Q: What does PET-OMAD-S (machine-learned potential) give for intermetallic TiRhAl2 (P-6m2)?
A: The entropy at 298.15 K is 106.20 J/(mol K).

Q: What does r2SCAN give for intermetallic Ti3Ir2Pt (P4/mmm)?
A: The energy above hull (E_hull) is 24 meV per atom, the energy of cohesion is 6.61 eV per atom, the electronic density of states at the Fermi level N(E_F) is 0.72 per eV per atom, the bare electronic specific heat coefficient γ is 10.14 mJ/(mol K²), the ρ is 13.27 g cm⁻³ and the energy of formation including the spin-orbit interaction is -0.940 eV per atom.

Task: estimate the PBEsol+DMFT result for the (001) face of intermetallic Ta5Ru6Pt (Immm) (slab thickness = 6.3 Å).
Answer: electronic specific heat coefficient C_el/T 27.65 mJ/(mol K²)

Task: estimate the r2SCAN result for LiGeTaO5 (P2_1/c).
Answer: constant-volume heat capacity at 50 K 20.8 J/(mol K), constant-volume heat capacity at 100 K 58.4 J/(mol K), constant-volume heat capacity at 200 K 114.4 J/(mol K), constant-volume heat capacity at 298 K 145.6 J/(mol K), constant-volume heat capacity at 600 K 181.6 J/(mol K) and constant-volume heat capacity at 1000 K 192.0 J/(mol K)

Task: estimate the r2SCAN result for intermetallic Sc2VCo3 (R-3m).
Answer: energy above hull (E_hull) 43 meV per atom, energy of cohesion 4.70 eV per atom, electronic density of states at the Fermi level N(E_F) 0.67 per eV per atom, bare electronic specific heat coefficient γ 9.48 mJ/(mol K²) and ρ 6.40 g cm⁻³

Task: estimate the r2SCAN result for intermetallic Sc2Ni15Cu2 (R-3m).
Answer: energy above hull (E_hull) 38 meV per atom, energy of cohesion 4.64 eV per atom, electronic density of states at the Fermi level N(E_F) 1.02 per eV per atom, bare electronic specific heat coefficient γ 45.6 mJ/(mol K²) and ρ 8.09 g cm⁻³

Q: What does r2SCAN give for Zr3Cu4Si6 (zirconium copper silicide) (I4/mmm)?
A: The constant-volume heat capacity at 50 K is 47 J/(mol K), the constant-volume heat capacity at 100 K is 151 J/(mol K), the constant-volume heat capacity at 200 K is 254 J/(mol K), the constant-volume heat capacity at 298 K is 289 J/(mol K), the constant-volume heat capacity at 600 K is 315 J/(mol K) and the constant-volume heat capacity at 1000 K is 321 J/(mol K).

Q: What does r2SCAN+rVV10 give for intermetallic GaSn2Bi (P4/mmm)?
A: The energy above hull (E_hull) is 208 meV per atom, the energy of cohesion is 2.92 eV per atom, the electronic density of states at the Fermi level N(E_F) is 0.42 per eV per atom, the bare electronic specific heat coefficient γ is 4.00 mJ/(mol K²), the ρ is 8.15 g cm⁻³ and the energy of formation including the spin-orbit interaction is 0.216 eV per atom.

Q: What does r2SCAN+U give for Y2CoTiO6 (yttrium cobalt titanium oxide) (P2_1/c)?
A: The S_vib(50 K) is 9 J/(mol K), the S_vib(100 K) is 42 J/(mol K), the S_vib(200 K) is 121 J/(mol K), the S_vib(298 K) is 192 J/(mol K), the S_vib(600 K) is 344 J/(mol K) and the S_vib(1000 K) is 467 J/(mol K).

Q: What does PBEsol give for GaAlAs2 (gallium aluminum arsenide) (P3m1)?
A: The min. optical phonon freq. at Γ (imag. as negative) is 61.41 cm⁻¹, the average linear thermal expansion coefficient at 300 K is 4.673 ppm/K, the linear thermal expansion coefficient perpendicular to the c axis at 300 K is 4.701 ppm/K, the linear thermal expansion coefficient parallel to the c axis at 300 K is 4.616 ppm/K, the mode-averaged Grüneisen parameter at T = 300 K is 0.600 and the isobaric heat capacity at 300 K is 90.92 J/(mol K).

Task: estimate the PBEsol+DMFT result for Sr3HfRu2O9 (P-3m1).
Answer: electronic specific heat coefficient C_el/T 150.9 mJ/(mol K²)

Task: estimate the r2SCAN+rVV10 result for RbAmSe2 (rubidium americium selenide) (R-3m).
Answer: energy above hull (E_hull) 0.0 meV per atom, energy of cohesion 3.98 eV per atom, electronic density of states at the Fermi level N(E_F) 0.64 per eV per atom, bare electronic specific heat coefficient γ 6.04 mJ/(mol K²), ρ 6.38 g cm⁻³ and energy of formation including the spin-orbit interaction -1.794 eV per atom

Task: estimate the r2SCAN result for La2ScGaO6 (lanthanum scandium gallium oxide) (P2_1/c).
Answer: S_vib(50 K) 14 J/(mol K), S_vib(100 K) 53 J/(mol K), S_vib(200 K) 141 J/(mol K), S_vib(298 K) 214 J/(mol K), S_vib(600 K) 369 J/(mol K) and S_vib(1000 K) 492 J/(mol K)

Q: What does r2SCAN, harmonic, at constant volume give for K2Pb2Ge2O7 (P-3)?
A: The C_v (r2SCAN, harmonic, T = 298 K) is 261 J/(mol K).

Q: What does PBEsol+DMFT give for intermetallic VCo5Al2 (R-3m)?
A: The electronic specific heat coefficient C_el/T is 129.84 mJ/(mol K²).

Q: What does r2SCAN+rVV10 give for SmYbSe3 (Cmcm) (remark: 4f levels left out)?
A: The electronic density of states at the Fermi level N(E_F) is 0.33 per eV per atom, the bare electronic specific heat coefficient γ is 3.90 mJ/(mol K²), the ρ is 7.25 g cm⁻³, the net magnetisation (Sm-4f moments not included) is 0.00 μB per formula unit and the energy of formation including the spin-orbit interaction is -2.059 eV per atom.

Q: What does r2SCAN give for TaH (tantalum hydride) (Cccm)?
A: The energy above hull (E_hull) is 0.0 meV per atom, the energy of cohesion is 5.36 eV per atom, the electronic density of states at the Fermi level N(E_F) is 0.21 per eV per atom, the bare electronic specific heat coefficient γ is 0.98 mJ/(mol K²), the ρ is 14.81 g cm⁻³ and the energy of formation including the spin-orbit interaction is -0.217 eV per atom.
Experimentally, TaH (phase not stated) has a density of 15.1 g/cm³ (298 K).

Task: estimate the r2SCAN result for Ti3Mn8Al (P3m1).
Answer: energy of cohesion 3.75 eV per atom, electronic density of states at the Fermi level N(E_F) 0.59 per eV per atom, bare electronic specific heat coefficient γ 16.7 mJ/(mol K²) and ρ 6.04 g cm⁻³

Q: What does r2SCAN+rVV10 give for Ga0.38Bi0.36Te0.26O1.63 glass (remark: a learned potential made the glass)?
A: The vibrational entropy (300 K) is 2.96 k_B per atom and the zero-point vibrational energy (ZPVE) is 60.3 meV per atom.

Q: What does r2SCAN give for LaIr2As2 (P4/nmm)?
A: The S_vib(50 K) is 22.0 J/(mol K), the S_vib(100 K) is 68.5 J/(mol K), the S_vib(200 K) is 139.0 J/(mol K), the S_vib(298 K) is 185.5 J/(mol K), the S_vib(600 K) is 270.5 J/(mol K) and the S_vib(1000 K) is 333.5 J/(mol K).

Task: estimate the r2SCAN result for intermetallic ZrTi2Nb (P4/mmm).
Answer: energy above hull (E_hull) 39 meV per atom, energy of cohesion 5.33 eV per atom, electronic density of states at the Fermi level N(E_F) 0.97 per eV per atom, bare electronic specific heat coefficient γ 9.12 mJ/(mol K²) and ρ 6.02 g cm⁻³

Task: estimate the PBEsol+DMFT result for TiWSi2C4 (P3m1) (P3m1 chemical order, 10% hetero-pairs).
Answer: electronic specific heat coefficient C_el/T 5.656 mJ/(mol K²)

Q: What does r2SCAN give for Tb2FeC4 (terbium iron carbide) (Ibam)?
A: The constant-volume heat capacity at 50 K is 25.2 J/(mol K), the constant-volume heat capacity at 100 K is 56.0 J/(mol K), the constant-volume heat capacity at 200 K is 100.1 J/(mol K), the constant-volume heat capacity at 298 K is 125.3 J/(mol K), the constant-volume heat capacity at 600 K is 156.1 J/(mol K) and the constant-volume heat capacity at 1000 K is 166.6 J/(mol K).

Q: What does PBEsol+DMFT give for intermetallic Nb2CrFe3 (R-3m)?
A: The electronic specific heat coefficient C_el/T is 23.694 mJ/(mol K²).

Q: What does harmonic phonons (r2SCAN+U, with PBEsol+U's Born charges) give for NaGdCu6O8 (Pm-3) (element: Cu)?
A: The upper limit over lower limit of the lowest-frequency gap in the r2SCAN+U phonon spectrum (set to 1 without a gap) is 1, the vibrational zero-point energy at the r2SCAN+U level is 58.9 meV per atom, the S_vib (298 K, r2SCAN+U) is 326 J/(mol K), the r2SCAN+U harmonic constant-volume heat capacity at 298 K is 323 J/(mol K), the Cu-projected mean phonon frequency from r2SCAN+U is 215 cm⁻¹ and the r2SCAN+U mean force constant of Cu is 212 N/m.

Q: What does PBEsol+DMFT give for PtSn2V2S10 (platinum tin vanadium sulfide) (P-3m1)?
A: The electronic specific heat coefficient C_el/T is 71.85 mJ/(mol K²).

Task: estimate the r2SCAN result for intermetallic Ag3Ga2Sn (Cmcm).
Answer: energy above hull (E_hull) 99 meV per atom, energy of cohesion 2.84 eV per atom, electronic density of states at the Fermi level N(E_F) 0.34 per eV per atom, bare electronic specific heat coefficient γ 4.74 mJ/(mol K²), ρ 8.29 g cm⁻³ and energy of formation including the spin-orbit interaction 0.090 eV per atom

Q: What does r2SCAN give for C15 Ir2Ho (remark: 4f levels left out)?
A: The energy above hull (E_hull) is 0.0 meV per atom, the electronic density of states at the Fermi level N(E_F) is 0.52 per eV per atom, the bare electronic specific heat coefficient γ is 3.63 mJ/(mol K²), the ρ is 17.25 g cm⁻³ and the energy of formation including the spin-orbit interaction is -0.940 eV per atom.

Q: What does PBEsol+DMFT give for intermetallic Ti2MnFe (Fm-3m)?
A: The electronic specific heat coefficient C_el/T is 13.892 mJ/(mol K²).

Q: What does r2SCAN give for Ag9In4 with Pt on 7 of 36 Ag sites and Al on 3 of 16 In sites (remark: it fails the test of stability)?
A: The excess volume relative to the pure elements is -5.24 %, the energy of formation ΔE_f is -0.197 eV/atom and the energy relative to competing phases is 0.093 eV/atom.

Q: What does PBEsol+DMFT give for the (100) face of intermetallic CrCo5 (C2/m) (slab thickness = 7.3 Å)?
A: The electronic specific heat coefficient C_el/T is 67.50 mJ/(mol K²).

Task: estimate the r2SCAN result for intermetallic MnPd5Al (P4/mmm).
Answer: energy above hull (E_hull) 88 meV per atom, energy of cohesion 4.38 eV per atom, electronic density of states at the Fermi level N(E_F) 0.38 per eV per atom, bare electronic specific heat coefficient γ 6.23 mJ/(mol K²) and ρ 9.44 g cm⁻³